## Ag2MnSnTe4 (space group I-42m)
r2SCAN+rVV10 results
field gradient Vzz (Sn): 1.35 ×10²¹ V/m²
field gradient's asymmetry (Sn): 0.12
field gradient Vzz (Te): 43.9 ×10²¹ V/m²
field gradient's asymmetry (Te): 0.15

## Ag5Zn (space group P4/mmm)
r²SCAN results
field gradient Vzz (Zn): -1.00 ×10²¹ V/m²
field gradient's asymmetry (Zn): 0.00
quadrupole coupling size (Zn): 2.95 MHz
highest NQR line (Zn): 0.885 MHz

## C14H13ClO4 (space group P-1)
r2SCAN+rVV10 results
field gradient Vzz (Cl): 34.6 ×10²¹ V/m²
field gradient's asymmetry (Cl): 0.11
quadrupole coupling size (Cl): 68.4 MHz
highest NQR line (Cl): 34.3 MHz

## Hf2Mo3Si (space group P63/mmc)
r²SCAN results
field gradient Vzz (Hf): -10.3 ×10²¹ V/m²
field gradient's asymmetry (Hf): 0.00
quadrupole coupling size (Hf): 837 MHz
highest NQR line (Hf): 179 MHz
field gradient Vzz (Mo): 5.81 ×10²¹ V/m²
field gradient's asymmetry (Mo): 0.91

## Ni2Si (space group Pmmn)
r²SCAN results
field gradient Vzz (Si): 4.69 ×10²¹ V/m²
field gradient's asymmetry (Si): 0.29

## Cs5SiP3 (space group Pnma)
r2SCAN+rVV10 results
field gradient Vzz (Si): 6.12 ×10²¹ V/m²
field gradient's asymmetry (Si): 0.08

## RhPd6Ag (space group P4/mmm)
r²SCAN results
field gradient Vzz (Rh): -1.18 ×10²¹ V/m²
field gradient's asymmetry (Rh): 0.00
field gradient Vzz (Ag): 1.35 ×10²¹ V/m²
field gradient's asymmetry (Ag): 0.00

## RbAcSiS4 (space group P21/m)
r2SCAN+rVV10 results
field gradient Vzz (Si): -1.31 ×10²¹ V/m²
field gradient's asymmetry (Si): 0.86